Calculated properties

Task: estimate the PBE+D3 result for AuCuBrI in P3m1.
Answer: unit cell volume (12 atoms) 304.5 Å³

Task: estimate the DFT (r2SCAN) result for CaYAu4 in Amm2.
Answer: volume of the conventional unit cell 257.3 Å³ and number of formula units Z 2

Task: estimate the PET-OMat-S (machine-learned potential) result for MgLa2NiIn in P4/mmm.
Answer: unit cell volume (Z = 1) 141.4 Å³ and volume per atom 28.28 Å³

Q: What does DFT (r2SCAN) give for Mn3NiZnGa in Amm2?
A: The unit cell volume (12 atoms) is 164.8 Å³.

Q: What does DFT (r2SCAN) give for MgMnCo in P4mm?
A: The unit cell volume (6 atoms) is 87.84 Å³ and the volume per atom is 14.64 Å³.

Q: What does DFT (r2SCAN) give for AcB6 in Pm-3m?
A: The cell volume (7 atoms) is 74.27 Å³.

Q: What does SevenNet-0 (machine-learned potential) give for PdSbAs in Pmn21 (remark: doubtful: it relaxed to a cell whose proportions differ from the given one's by over 8%)?
A: The cell volume V is 131.0 Å³ and the number of atoms in the cell is 6.

Q: What does rVV10 give for HfSn2S2Se4 in C2/m?
A: The unit cell volume (Z = 2) is 465.7 Å³ and the volume per atom is 25.87 Å³.

Q: What does DFT (r2SCAN) give for ScRuRh2B in P4/mmm?
A: The conventional cell volume (5 atoms) is 68.43 Å³.

Q: What does DFT (PBE) give for MoN in P63/mmc?
A: The cell volume V (8 atoms) is 80.71 Å³ and the volume per atom is 10.09 Å³.

Q: What does DFT (PBEsol) give for Ni4CoAl5 in P4/mmm?
A: The cell volume is 116.3 Å³ and the number of atoms in the cell is 10.

Q: What does PET-OMat-S (machine-learned potential) give for Cr2In4SeS7 in Cm?
A: The unit cell volume is 638.8 Å³ and the number of formula units Z is 2.